DFT results

Within WC, kesterite-type SnMgCu2S4 is found to have a unit cell volume (16 atoms) of 329.6 Å³.

Mg2AsCl (R3m) was studied in LAK, where its cell volume V (hexagonal axes) equals 321.7 Å³, its number of formula units Z equals 3 and its volume per atom equals 26.81 Å³.

the Co-Cu-Al compound CoCuAl2 (R3m) was studied in EAM (force field) (remark: doubtful: it relaxed to a cell whose proportions differ from the given one's by over 8%), where its cell volume V (hexagonal axes, 12 atoms) equals 168.1 Å³.

the tantalum molybdenum arsenide TaMoAs4 (P2/m) was studied in HSE06 hybrid DFT, where its unit cell volume equals 206.2 Å³, its number of formula units Z equals 2 and its volume per atom equals 17.18 Å³.